Simulation summary

r2SCAN run on trigonal Sc₂CH₂ (P3̄m1) finished: unscreened plasma frequency = 2.03 eV, √⟨v_F²⟩ = 4.08 ×10⁵ m/s, product of resistivity and mean free path = 57.0 ×10⁻¹⁶ Ω m², smallest intraband plasma frequency = 1.92 eV, highest plasma frequency ωp in any direction = 2.24 eV, ρλ along the most favorable axis = 45.9 ×10⁻¹⁶ Ω m²